At the DFT-PBEsol level, alpha-quartz silicon dioxide in P3_221 shows a unit cell volume of 108.0 Å³ and a number of formula units Z of 3.

According to DFT-PBEsol, In6GaB3P4As6 in C2 (remark: doubtful: it relaxed to a cell whose proportions differ from the given one's by over 8%) has a unit cell volume (40 atoms) of 862.0 Å³.

According to MACE-MPA-0 (machine-learned potential), AlIn3SbAs3 in R3m has a unit cell volume (hexagonal axes) of 708.6 Å³ and a number of formula units Z of 3.

At the MACE-MPA-0+D3(BJ) (machine-learned potential) level, Ag2TaNbO6 in R-3 shows a unit cell volume (hexagonal axes) of 369.3 Å³, a number of atoms in the cell of 30 and a volume per atom of 12.31 Å³.

According to DFT-r2SCAN, Mg4S3Te in Cm has a unit cell volume of 402.4 Å³, a number of atoms in the cell of 16 and a volume per atom of 25.15 Å³.

At the DFT-PBE level, InGaPSb in P3m1 shows a unit cell volume of 113.0 Å³ and a number of atoms in the cell of 4.

At the MACE-MPA-0 (machine-learned potential) level, Cd2ZnSe3 in P3m1 shows a unit cell volume of 167.8 Å³, a number of formula units Z of 1 and a volume per atom of 27.97 Å³.

At the DFT-PBEsol level, InSb2 in P6/mmm shows a unit cell volume of 80.64 Å³ and a number of atoms in the cell of 3.

According to DFT-r2SCAN, Sc6Zn5 in Immm has a unit cell volume (22 atoms) of 431.4 Å³.

According to MS0, copper ditelluride (CuTe2) in Pnnm has a unit cell volume of 142.3 Å³ and a number of atoms in the cell of 6.

At the DFT-PBE level, ScInO3 in P6_3/mmc shows a unit cell volume (Z = 2) of 133.3 Å³ and a volume per atom of 13.33 Å³.

At the MACE-MPA-0 (machine-learned potential) level, HfSiC2 in R3m shows a unit cell volume (hexagonal axes, Z = 3) of 161.4 Å³.

At the DFT-PBE level, In2AuCl3 in P-3m1 shows a unit cell volume of 172.1 Å³ and a number of atoms in the cell of 6.

According to PBE+D3(BJ), Al4SbP3 in P-43m has a unit cell volume of 178.1 Å³ and a number of formula units Z of 1.

According to DFT-PBEsol, In4BAs2Sb3 in Cm has a unit cell volume of 563.7 Å³, a number of formula units Z of 2 and a volume per atom of 28.19 Å³.

At the DFT-r2SCAN level, Ru7Al in Fm-3m shows a unit cell volume (32 atoms) of 436.5 Å³ and a volume per atom of 13.64 Å³.

At the MS-PBEl level, CaMn2Si2N in I4/mmm (remark: not the ground state) shows a unit cell volume of 178.3 Å³ and a number of formula units Z of 2.

At the DFT-r2SCAN level, CaAuB in P-6m2 shows a unit cell volume (3 atoms) of 54.46 Å³.

According to DFT-r2SCAN, low-temperature monoclinic barium bismuthate in P2_1/c has a unit cell volume (20 atoms) of 332.4 Å³ and a volume per atom of 16.62 Å³.

According to vdW-DF, Cu2CdSiO4 in C2/m has a unit cell volume (Z = 2) of 200.7 Å³.

According to DFT-PBEsol, AgCu2GaSe4 in I-42m has a unit cell volume of 349.9 Å³, a number of formula units Z of 2 and a volume per atom of 21.87 Å³.

At the DFT-PBEsol level, Fe3Ni in P2/m shows a unit cell volume of 44.03 Å³ and a number of atoms in the cell of 4.

At the DFT-PBE level, TlAgSe in Pnma shows a unit cell volume of 304.7 Å³, a number of atoms in the cell of 12 and a volume per atom of 25.39 Å³.

At the DFT (LDA) level, BiSbSTe2 in P2/m shows a unit cell volume of 289.6 Å³ and a number of atoms in the cell of 10.

At the DFT-r2SCAN level, ZrCu2Zn9 in P6/mmm shows a unit cell volume (12 atoms) of 172.0 Å³ and a volume per atom of 14.33 Å³.

According to r2SCAN+rVV10, K2NaInP2 in Ibam has a unit cell volume (24 atoms) of 644.6 Å³.

At the rev-vdW-DF2 level, Ti2PtAl5 in Cmmm shows a unit cell volume (16 atoms) of 245.4 Å³ and a volume per atom of 15.34 Å³.

At the DFT-HSE06 level, ZrIrAgIn in F-43m shows a unit cell volume (Z = 4) of 289.7 Å³.

According to PET-MAD-S 1.6 (machine-learned potential), caesium dichlorobromide (CsBrCl2) in P6_3/mmc (remark: doubtful: it relaxed to a cell whose proportions differ from the given one's by over 8%) has a unit cell volume of 402.7 Å³, a number of formula units Z of 2 and a volume per atom of 50.33 Å³.

According to DFT-r2SCAN, tantalum oxyphosphate (TaO(PO4)) in P4/n has a unit cell volume of 166.2 Å³, a number of atoms in the cell of 14 and a volume per atom of 11.87 Å³.

According to PET-OMat-S (machine-learned potential), Na3MgYSe4 in P-43m has a unit cell volume of 264.3 Å³ and a number of atoms in the cell of 9.

At the SCAN level, B2 LaAg shows a unit cell volume of 54.59 Å³ and a number of atoms in the cell of 2.